First-principles data

| Formula | Symmetry | Functional | G [GPa] | Young's modulus [GPa] |
|---|---|---|---|---|
| AuSbSe | Pca2_1, #29 | r²SCAN+rVV10 | 16 | 42 |